DFT results

SrMgGe in P4/nmm by GGA-PBE → density 3.84 g/cm³, energy above competing phases -97 meV/atom, cohesive energy 2.83 eV/atom, states at Fermi level 0.06 per eV per atom
rhombohedral NaRhSnBr6 in R3 by vdW-DF-cx → volume 27.9 Å³/atom
tetragonal ordered K1.5Na0.5WTcO6 in I-4m2 by r2SCAN+rVV10 → magnetic moment 0.00 μB/atom
orthorhombic Ba2Mn2SbAsF2 in Pmma by r²SCAN → density-of-states mass of the electrons 3.59 mₑ, electron mass in the lightest direction 1.81 mₑ, electron mass in the heaviest direction 5.17 mₑ, electrons' distance to the next band at their edge 0.00 eV, density-of-states mass of the holes 3.04 mₑ, hole mass in the lightest direction 0.45 mₑ